First-principles data

compound	space group	functional	result
zinc-blende GaN	F-43m	MACE-MPA-0 (machine-learned potential)	volume of the conventional unit cell (Z = 4) 93.44 Å³
monoclinic C₈H₁₆N₄O₂	P2₁/c, #14	r2SCAN+rVV10	unit cell volume (Z = 2) 439.2 Å³
tetragonal Ag₂Ru₅	I4/mmm, #139	DFT-HSE06	unit cell volume 202.2 Å³; number of atoms in the cell 14
NbSiO4	P2	BLYP	volume of the unit cell (Z = 3) 335.3 Å³
trigonal YAl₃Ga₂N₆	P3m1, #156	DFT-PBEsol	conventional cell volume (Z = 1) 115.8 Å³
rhombohedral CaCN₂	R3̄m, #166	WC	unit cell volume (hexagonal axes, Z = 3) 172.6 Å³
LiSrVO4	P31c	DFT-r2SCAN	volume of the conventional unit cell 572.5 Å³; number of atoms in the cell 42
monoclinic InGaS₂	C2, #5	DFT (LDA)	unit cell volume 379.3 Å³; number of formula units Z 4; volume per atom 23.70 Å³
cubic Sr₂TiGeO₆	Fm3̄m, #225	r2SCANh	unit cell volume 453.2 Å³; number of atoms in the cell 40
hexagonal Li₄Eu₃TmSn₄	P6₃mc, #186	PBE+U	cell volume (Z = 2) 631.0 Å³
hexagonal WSn₂	P6₂22, #180	CHGNet 0.3.0 (machine-learned potential)	cell volume 183.2 Å³; number of atoms in the cell 9
triclinic Hf₄Mn₂Fe₃Co₃	P1̄, #2	DFT-PBEsol	volume of the conventional unit cell (Z = 1) 160.2 Å³; volume per atom 13.35 Å³
monoclinic Ge₂H₆Zn	P2₁/c, #14	rVV10	unit-cell volume (18 atoms) 246.7 Å³
rhombohedral ScCd₃AlO₆	R3m, #160	DFT-r2SCAN	unit cell volume (hexagonal axes, 33 atoms) 439.6 Å³; volume per atom 13.32 Å³
MnCo15	Pm-3m	SevenNet-l3i5 (machine-learned potential)	cell volume (Z = 1) 179.2 Å³; volume per atom 11.20 Å³
cubic Laves phase GdNi₂	-	BEEF-vdW	conventional cell volume 384.0 Å³; number of atoms in the cell 24; volume per atom 16.00 Å³